We ran r2SCAN+rVV10 on TiLiRb2Sb2 in Ibam and found that its field gradient Vzz (Sb) is 9.56 ×10²¹ V/m², its field gradient's asymmetry (Sb) is 0.44, its quadrupole coupling size (Sb) is 126 MHz and its highest NQR line (Sb) is 36.4 MHz.
When CoHf2Ge2 in C2/m is calculated with DFT (r2SCAN), the field gradient Vzz (Co) is -4.24 ×10²¹ V/m², the field gradient's asymmetry (Co) is 0.33, the quadrupole coupling size (Co) is 43.1 MHz and the highest NQR line (Co) is 9.13 MHz.
When SrLa2Te3 in Immm is calculated with r2SCAN+rVV10, the field gradient Vzz (Sr) is -0.50 ×10²¹ V/m², the field gradient's asymmetry (Sr) is 0.24, the quadrupole coupling size (Sr) is 3.69 MHz, the highest NQR line (Sr) is 0.612 MHz, the field gradient Vzz (La) is 0.97 ×10²¹ V/m² and the field gradient's asymmetry (La) is 0.45.
We ran DFT (r2SCAN) on AuNiBa2 in Amm2 and found that its field gradient Vzz (Ni) is 2.99 ×10²¹ V/m², its field gradient's asymmetry (Ni) is 0.46, its quadrupole coupling size (Ni) is 11.7 MHz and its highest NQR line (Ni) is 6.06 MHz.
We ran r2SCAN+rVV10 on Cs3AsTe3 in C2/m and found that its field gradient Vzz (As) is -10.5 ×10²¹ V/m², its field gradient's asymmetry (As) is 0.03, its quadrupole coupling size (As) is 79.2 MHz and its highest NQR line (As) is 39.6 MHz.
We ran r2SCAN+rVV10 on C12H6CdF2N2O4 in C2/c and found that its field gradient Vzz (Cd) is -5.44 ×10²¹ V/m², its field gradient's asymmetry (Cd) is 0.04, its field gradient Vzz (N) is -7.23 ×10²¹ V/m², its field gradient's asymmetry (N) is 0.20, its quadrupole coupling size (N) is 3.57 MHz and its highest NQR line (N) is 2.86 MHz.
When ZrUFrTe5 in Pmma is calculated with r2SCAN+rVV10, the field gradient Vzz (Fr) is 2.01 ×10²¹ V/m², the field gradient's asymmetry (Fr) is 0.57, the field gradient Vzz (Zr) is -5.80 ×10²¹ V/m², the field gradient's asymmetry (Zr) is 0.14, the quadrupole coupling size (Zr) is 24.7 MHz and the highest NQR line (Zr) is 7.37 MHz.
When BaSr6Au3 in P21/m is calculated with DFT (r2SCAN), the field gradient Vzz (Ba) is -3.21 ×10²¹ V/m², the field gradient's asymmetry (Ba) is 0.14, the quadrupole coupling size (Ba) is 18.3 MHz and the highest NQR line (Ba) is 9.20 MHz.
When Li2TeS3 in P21/c is calculated with DFT (r2SCAN), the field gradient Vzz (Te) is -31.1 ×10²¹ V/m² and the field gradient's asymmetry (Te) is 0.01.
We ran DFT (r2SCAN) on AuAgHf2 in Pmma and found that its field gradient Vzz (Ag) is -5.80 ×10²¹ V/m² and its field gradient's asymmetry (Ag) is 0.42.
We ran DFT (r2SCAN) on PdFe4Ni4S8 in F-43m and found that its field gradient Vzz (Ni) is -1.48 ×10²¹ V/m², its field gradient's asymmetry (Ni) is 0.53, its quadrupole coupling size (Ni) is 5.78 MHz, its highest NQR line (Ni) is 3.02 MHz, its field gradient Vzz (Fe) is 3.36 ×10²¹ V/m² and its field gradient's asymmetry (Fe) is 0.16.
We ran DFT (r2SCAN) on SnGa3Ag4Ca2 in P-4m2 and found that its field gradient Vzz (Ca) is 0.73 ×10²¹ V/m², its field gradient's asymmetry (Ca) is 0.34, its quadrupole coupling size (Ca) is 0.718 MHz, its highest NQR line (Ca) is 0.152 MHz, its field gradient Vzz (Sn) is -11.0 ×10²¹ V/m² and its field gradient's asymmetry (Sn) is 0.00.
We ran r2SCAN+U on NiLaO3 in Pnma and found that its field gradient Vzz (La) is -7.61 ×10²¹ V/m², its field gradient's asymmetry (La) is 0.52, its quadrupole coupling size (La) is 37.9 MHz and its highest NQR line (La) is 7.89 MHz.
When CuC10N3H9Cl2 in C2 is calculated with r2SCAN+rVV10, the field gradient Vzz (Cu) is -12.6 ×10²¹ V/m², the field gradient's asymmetry (Cu) is 0.16, the quadrupole coupling size (Cu) is 67.1 MHz, the highest NQR line (Cu) is 33.7 MHz, the field gradient Vzz (Cl) is 12.1 ×10²¹ V/m² and the field gradient's asymmetry (Cl) is 0.16.
When Cd2BiNa3O6 in C2/m is calculated with DFT (r2SCAN), the field gradient Vzz (Bi) is -4.38 ×10²¹ V/m², the field gradient's asymmetry (Bi) is 0.86, the quadrupole coupling size (Bi) is 44.7 MHz, the highest NQR line (Bi) is 6.98 MHz, the field gradient Vzz (Cd) is 5.29 ×10²¹ V/m² and the field gradient's asymmetry (Cd) is 0.19.
We ran DFT (r2SCAN) on Zr2AgF11 in Ibam and found that its field gradient Vzz (Ag) is -26.0 ×10²¹ V/m², its field gradient's asymmetry (Ag) is 0.06, its field gradient Vzz (Zr) is -5.92 ×10²¹ V/m², its field gradient's asymmetry (Zr) is 0.83, its quadrupole coupling size (Zr) is 25.2 MHz and its highest NQR line (Zr) is 6.85 MHz.
When VHfSi2O7 in C2 is calculated with r2SCAN+U, the field gradient Vzz (Hf) is 19.0 ×10²¹ V/m², the field gradient's asymmetry (Hf) is 0.90, the quadrupole coupling size (Hf) is 1549 MHz, the highest NQR line (Hf) is 303 MHz, the field gradient Vzz (V) is 2.65 ×10²¹ V/m² and the field gradient's asymmetry (V) is 0.11.
We ran DFT (r2SCAN) on Ga6HfMg in P4/mmm and found that its field gradient Vzz (Mg) is -0.56 ×10²¹ V/m², its field gradient's asymmetry (Mg) is 0.00, its quadrupole coupling size (Mg) is 2.69 MHz, its highest NQR line (Mg) is 0.808 MHz, its field gradient Vzz (Hf) is 1.57 ×10²¹ V/m² and its field gradient's asymmetry (Hf) is 0.00.
When AuRb2F in Pnma is calculated with r2SCAN+rVV10, the field gradient Vzz (F) is -0.33 ×10²¹ V/m² and the field gradient's asymmetry (F) is 0.34.
We ran DFT (r2SCAN) on Co2Mg2P in P4/mbm and found that its field gradient Vzz (Mg) is 2.12 ×10²¹ V/m², its field gradient's asymmetry (Mg) is 0.33, its quadrupole coupling size (Mg) is 10.2 MHz, its highest NQR line (Mg) is 2.99 MHz, its field gradient Vzz (Co) is 2.54 ×10²¹ V/m² and its field gradient's asymmetry (Co) is 0.44.
When SnY4CSb in Cmcm is calculated with DFT (r2SCAN), the field gradient Vzz (Sn) is -6.79 ×10²¹ V/m², the field gradient's asymmetry (Sn) is 0.03, the field gradient Vzz (C) is 0.84 ×10²¹ V/m², the field gradient's asymmetry (C) is 0.02, the field gradient Vzz (Sb) is -8.15 ×10²¹ V/m² and the field gradient's asymmetry (Sb) is 0.08.
When ZrSc2P in Cmcm is calculated with DFT (r2SCAN), the field gradient Vzz (Sc) is 0.56 ×10²¹ V/m², the field gradient's asymmetry (Sc) is 0.96, the quadrupole coupling size (Sc) is 2.97 MHz, the highest NQR line (Sc) is 0.574 MHz, the field gradient Vzz (Zr) is -7.90 ×10²¹ V/m² and the field gradient's asymmetry (Zr) is 0.38.
When CdCuCsF6 in Imma is calculated with DFT (r2SCAN), the field gradient Vzz (Cs) is -1.04 ×10²¹ V/m², the field gradient's asymmetry (Cs) is 0.68, the quadrupole coupling size (Cs) is 0.086 MHz, the highest NQR line (Cs) is 0.017 MHz, the field gradient Vzz (Cu) is 4.97 ×10²¹ V/m² and the field gradient's asymmetry (Cu) is 0.01.
We ran DFT (r2SCAN) on MgMnPt2 in I4/mmm and found that its field gradient Vzz (Mg) is -0.53 ×10²¹ V/m², its field gradient's asymmetry (Mg) is 0.00, its quadrupole coupling size (Mg) is 2.57 MHz, its highest NQR line (Mg) is 0.772 MHz, its field gradient Vzz (Mn) is -2.08 ×10²¹ V/m² and its field gradient's asymmetry (Mn) is 0.00.